Calculated properties

compound & space group & case & functional & remark & result \\
\hline
orthorhombic MnW$_{3}$B$_{4}$ & Pmm2 & - & r²SCAN & - & average atomic basin volume of tungsten from Bader analysis 12.8 Å^3; average atomic basin volume of manganese from Bader analysis 9.1 Å^3; average atomic basin volume of boron from Bader analysis 8.0 Å^3 \\
Ca2RhHfO6 & P21/c & at 600 K & r²SCAN & - & cubic-to-harmonic force ratio in percent at classical thermal displacements 22; 4ph percentage of the scattering rate of heat-carrying modes 13; percent of lattice heat conduction due to interband phonon tunneling 20 \\
orthorhombic Cu$_{3}$Te$_{2}$Se & Imm2 & - & r²SCAN & - & Fermi-level density of states g(E$_{F}$) in the presence of SOC 0.71 per eV per atom \\
monoclinic PaSr$_{2}$Cs$_{3}$O$_{6}$ & C2/m & - & r2SCAN shifted to the HSE06 gap & - & refractive index n for 589 nm light polarised normal to (001) 1.88; refractive index n along [100] at λ = 589 nm 1.90; real part of the refractive index for E ∥ b at 589 nm 1.90 \\
KBaIrH6 & F-43m & - & r2SCAN with spin–orbit coupling & - & spin-orbit split-off energy 0.58 eV; VB spin splitting 0.00 meV; CB spin splitting 5 meV; CB spin-splitting coefficient α 0.14 eV Å \\
FrBa2Cr2F11 & I4/mmm & - & r2SCAN+U shifted to the HSE06 gap & - & direct absorption onset at α = 1 μm⁻¹ 6.88 eV; calculated energy difference ΔE (absorption onset minus band gap) 0.99 eV; direct absorption onset at α = 10 μm⁻¹ 6.91 eV; direct-transition absorption coefficient α(589 nm) 0.00 per μm; maximum theoretical PV efficiency for a 0.5-micrometer-thick absorber (direct absorption only) 0.0 % \\
hexagonal MoInS$_{2}$ & P6$_{3}$/mmc & - & r2SCAN+rVV10 & - & mean imaginary part of the interband dielectric function from 800 to 2500 nm 12 \\
glassy tin indium germanium oxide (In/(Sn+In+Ge) = 0.3, Ge/(Sn+In+Ge) = 0.2) & - & - & r2SCAN+rVV10 & a learned potential made the glass & density 6.31 g/cm^3 \\
YPt2AlSi & P4/nmm & - & r²SCAN & - & spectral width of the hyperbolic regime 0.00 eV; mean imaginary part of the interband dielectric function from 800 to 2500 nm 34 \\
rock-salt SrS & - & - & r²SCAN & - & rigidity modulus 35 GPa; Young's modulus (Y) 86 GPa \\
(100)-oriented cubic GaFe$_{10}$B$_{3}$ surface & Fm$\bar{3}$m & - & r²SCAN & - & electron work function 4.46 eV \\
triclinic C$_{10}$H$_{26}$Co$_{3}$N$_{4}$O$_{20}$P$_{4}$ & P$\bar{1}$ & - & r2SCAN+U+rVV10 & - & energy above the convex hull 175 meV per atom; density 2.36 g/cm^3 \\
orthorhombic Ga$_{2}$Ru$_{3}$MnZr$_{6}$O$_{2}$ & Imm2 & - & r²SCAN & - & volume per atom 15.6 Å³ per atom \\
RbFe(HPO3)2 & P63mc & - & r2SCAN+U & - & effective hole mass parallel to the ab plane 1.4 m_0 \\
C12H6Li2O4 & P21/c & holes & r2SCAN with spin–orbit coupling & - & 600 K Seebeck coefficient when doped to 1e+18 carriers per cubic centimeter 753 μV/K; 600 K Seebeck coefficient when doped to 1e+19 carriers per cubic centimeter 554 μV/K; 600 K Seebeck coefficient when doped to 1e+20 carriers per cubic centimeter 355 μV/K; 600 K Seebeck coefficient when doped to 1e+21 carriers per cubic centimeter 150 μV/K \\
rhombohedral AcBa$_{2}$SbO$_{6}$ & R$\bar{3}$ & - & r²SCAN & - & Sb 5s PDOS per atom integrated over occupied states 0.7; occupied Sb 5s band centre relative to the VBM -6.68 eV; Sb 5p PDOS per atom integrated over occupied states 1.1; occupied Sb 5p band centre relative to the VBM -3.59 eV; O 2p PDOS per atom integrated over occupied states 5.1; occupied O 2p band centre relative to the VBM -1.42 eV \\
MgHg2Se2S & Cmc21 & - & r2SCAN+rVV10 shifted to the HSE06 gap & - & refractive index n along [100] at λ = 589 nm 2.79; real part of the refractive index for E ∥ b at 589 nm 2.82; real part of the refractive index for E ∥ c at 589 nm 2.86 \\
CsNa3Li12Ge4O16 & I4/m & holes & r2SCAN with spin–orbit coupling & - & 300 K Seebeck coefficient when doped to 1e+18 carriers per cubic centimeter 687 μV/K; 300 K Seebeck coefficient when doped to 1e+19 carriers per cubic centimeter 488 μV/K; 300 K Seebeck coefficient when doped to 1e+20 carriers per cubic centimeter 292 μV/K; 300 K Seebeck coefficient when doped to 1e+21 carriers per cubic centimeter 109 μV/K \\
cubic V$_{6}$GeP & Pm$\bar{3}$ & - & r²SCAN & - & rigidity modulus 108 GPa; Young's modulus (Y) 277 GPa; Poisson ratio (ν) 0.28; density 6.68 g/cm^3; B 210 GPa; A^U 0.03 \\
hexagonal MoN$_{2}$ & P$\bar{6}$m2 & - & r²SCAN & - & electron Fröhlich coupling constant 0.001; electron-polaron binding energy E$_{b}$ 0.12 meV; electron polaron effective mass 0.62 m_0; Fröhlich coupling constant α for holes 0.001; binding energy E$_{pol}$ of a hole polaron 0.079 meV; hole polaron effective mass 0.43 m_0 \\
tetragonal Pt$_{12}$NiMg$_{3}$ & P4/mmm & - & r²SCAN & - & net spin moment 0.00 μB per atom \\
CaPtGeSi2 & I4mm & - & r²SCAN & - & V$_{zz}$ at the Ca nucleus 0.75 ×10²¹ V/m²; (V$_{xx}$ − V$_{yy}$)/V$_{zz}$ at the Ca site 0.00; Ca NQCC (absolute value) 0.736 MHz; position of the highest-frequency peak in the calcium NQR spectrum 0.158 MHz; V$_{zz}$ at the Ge nucleus -8.18 ×10²¹ V/m²; (V$_{xx}$ − V$_{yy}$)/V$_{zz}$ at the Ge site 0.00 \\
tetragonal ZnCa$_{2}$Ba$_{2}$ & I4/mmm & - & r²SCAN & - & formation energy from the elements -0.07 eV atom⁻¹ \\
orthorhombic Ga$_{5}$As$_{3}$S$_{3}$ & Pmm2 & V$_{\mathrm{Ga}}$, Wyckoff position 1a (0, 0, 0) & r2SCAN with HSE06 band edges & - & ZPL energy for hole capture by the 0 charge state 0.92 eV; lattice relaxation energy for hole capture by the 0 charge state 0.71 eV; average vibrational quantum for hole capture by a center of charge 0 19 meV; HR factor S, lower limit (h⁺ capture, charge state 0) 37.4; classical hole capture barrier from the configuration coordinate diagram (initial charge 0) 0.02 eV \\
amorphous Al45Y24Si19Hf12 oxynitride with 19% N & - & - & r2SCAN+rVV10 & a learned potential made the glass & glass-limit thermal conductivity at 300 K from Cahill's formula 1.1 W/mK; high-temperature limit of the Cahill-Pohl minimum thermal conductivity 1.4 W/mK; speed of sound (longitudinal) 6.39 km s⁻¹; shear sound velocity 3.37 km s⁻¹ \\
TbPtSb & F-43m & As on Sb's site, in the growth that favours it most & r2SCAN with HSE06 band edges & - & formation energy ΔE$_{f}$ with the Fermi level at the center of the bandgap 0.43 eV \\
Hf2FePtSb2 & I-42d & +2.4% biaxial strain in the (001) plane, other dimensions held & PBEsol & - & average in-plane stress (tensile positive) 7.625 GPa \\
triclinic C$_{10}$H$_{12}$O$_{14}$Y$_{2}$ & P$\bar{1}$ & n-type carriers & HSE06 with spin–orbit coupling & The electrons are so heavy that they may hop rather than move in bands, which the calculation assumes & 300 K Seebeck coefficient when doped to 1e+18 carriers per cubic centimeter -752 μV/K; 300 K Seebeck coefficient when doped to 1e+19 carriers per cubic centimeter -553 μV/K; 300 K Seebeck coefficient when doped to 1e+20 carriers per cubic centimeter -354 μV/K; 300 K Seebeck coefficient when doped to 1e+21 carriers per cubic centimeter -140 μV/K \\
orthorhombic Bi$_{2}$Ti & Fddd & - & r²SCAN & - & volume per atom 24.3 Å³ per atom \\
In4N2PAs & Aem2 & - & PBEsol & - & energy per atom referenced to the Pmm2 atomic arrangement -75.56 meV per atom \\
orthorhombic NpPaCd$_{2}$O$_{8}$ & Cmmm & - & r2SCAN shifted to the HSE06 gap & - & calculated energy difference ΔE (absorption onset minus band gap) 0.70 eV; direct absorption onset at α = 10 μm⁻¹ 3.80 eV; direct-transition absorption coefficient α(589 nm) 0.00 per μm; maximum theoretical PV efficiency for a 0.5-micrometer-thick absorber (direct absorption only) 4.3 % \\
Pt5Bi8I3 & C2/m & - & r2SCAN+rVV10 & - & Pt 5d PDOS per atom integrated over occupied states 9.0; mean energy of the filled platinum 5d states measured from the Fermi level -3.46 eV; Bi 6s PDOS per atom integrated over occupied states 1.9; mean energy of the filled bismuth 6s states measured from the Fermi level -10.77 eV; Bi 6p PDOS per atom integrated over occupied states 2.9; mean energy of the filled bismuth 6p states measured from the Fermi level -3.23 eV \\